Simulation summary

At the r2SCAN level, La3Sc2Ag3 in No. 71 shows a DOS at E_F of 0.89 per eV per atom.
According to r2SCAN, TaV3Mo8 in No. 65 has a DOS at E_F of 0.57 per eV per atom.
At the r2SCAN level, Y4GaSi3 in No. 25 shows a DOS at E_F of 0.49 per eV per atom.
According to r2SCAN, YCuIn4 in Cmcm has a DOS at E_F of 0.36 per eV per atom.